DFT results

With PET-OMat-S (machine-learned potential), we obtain for cubic MgZrPdZn [F4̄3m] a cell volume (16 atoms) of 281.7 Å³. Calculations on tetragonal Ag₈Ga [I4/mmm] with LDA yield a unit-cell volume of 288.7 Å³ and a number of formula units Z of 2. With PET-OMAD-S (machine-learned potential), we obtain for hcp Tc [P6₃/mmc] a cell volume of 27.99 Å³, a number of atoms in the cell of 2 and a volume per atom of 13.99 Å³. Calculations on monoclinic P₄O₉ [P2₁/m] with r2SCAN+rVV10 yield a volume of the unit cell of 322.4 Å³ and a number of formula units Z of 2.